Simulation summary

[r²SCAN] Hf6O (No. 148): magnetic moment per formula unit = 0.00 μB
[GGA-PBEsol] RhPd2H5 (No. 119): magnetic moment per formula unit = 0.00 μB
[GGA-PBEsol] Heusler VNi2Sn (No. 225) (remark: other calculations of this phase find no net moment): magnetic moment per formula unit = 0.59 μB
[r²SCAN] HfTi3Os4 (No. 229): magnetic moment per formula unit = 0.00 μB
[r²SCAN+rVV10] ZnGa2GeP4 (No. 82): magnetic moment per formula unit = 0.00 μB
[r²SCAN] FeNi6Zn (P4/mmm): magnetic moment per formula unit = 6.51 μB
[r²SCAN] CaV4O6 (No. 63): magnetic moment per formula unit = 0.00 μB
[vdW-DF-cx+U] CuSO4 (copper(II) sulfate) (No. 82) (remark: another spin order may be lower): magnetic moment per formula unit = 0.99 μB
[GGA-PBEsol] Cs3Ag3As2 (No. 166): magnetic moment per formula unit = 0.00 μB
[r²SCAN+U] Sr2RhVO6 (I4/m): magnetic moment per formula unit = 0.00 μB
[r²SCAN] Re6IrB3 (No. 186): magnetic moment per formula unit = 0.00 μB
[r²SCAN] LiRhPdGe (No. 216): magnetic moment per formula unit = 0.00 μB
[r²SCAN] Mg3HgTe4 (No. 121): magnetic moment per formula unit = 0.00 μB
[r²SCAN] CdTi3N2 (No. 194): magnetic moment per formula unit = 0.00 μB
[HISS] Ta3Mo2Fe (No. 123) (remark: other calculations of this phase find no net moment): magnetic moment per formula unit = 1.25 μB
[r²SCAN] Ti4Mo3Co (R-3m): magnetic moment per formula unit = 0.00 μB
[GGA-PBEsol] half-Heusler MnPtSn (F-43m): magnetic moment per formula unit = 3.59 μB
[r²SCAN+SOC] CeAuGe (No. 186) (remark: other calculations of this phase find no net moment): magnetic moment per formula unit = 0.99 μB
[LAK] HfZrV2H8 (No. 166) (remark: doubtful; another spin order may be lower): magnetic moment per formula unit = 3.62 μB
[r²SCAN+rVV10] NaLu3C (No. 164): magnetic moment per formula unit = 0.00 μB
[r²SCAN] PrEu (No. 187) (remark: 4f moments left out): magnetic moment per formula unit = 0.00 μB
[r²SCAN] NdLuF6 (No. 150) (remark: 4f moments left out): magnetic moment per formula unit = 0.00 μB
[r²SCAN] Fe3B (Cmcm): magnetic moment per formula unit = 7.25 μB
[r²SCAN+rVV10] Cs2S3 (dicesium trisulfide) (No. 36): magnetic moment per formula unit = 0.00 μB
[r²SCAN] Ti2NbPd9 (No. 123): magnetic moment per formula unit = 0.00 μB
[r²SCAN] Li3BeTeBr3 (P3m1): magnetic moment per formula unit = 0.00 μB
[r²SCAN+rVV10] MgZn2TeSe2 (No. 36): magnetic moment per formula unit = 0.00 μB
[r²SCAN+rVV10] Na3Sn2GeP3 (No. 157): magnetic moment per formula unit = 0.00 μB
[r²SCAN+U+rVV10] NiSnO3 (nickel stannate) (No. 148): magnetic moment per formula unit = 0.00 μB
[r²SCAN] TlAgTa2O6 (Imm2): magnetic moment per formula unit = 0.00 μB
[LDA] α-ZrCr2: magnetic moment per formula unit = 0.00 μB
[GGA-PBEsol] Cs2MnCl4Br2 (No. 139) (remark: other calculations of this phase find no net moment): magnetic moment per formula unit = 3.00 μB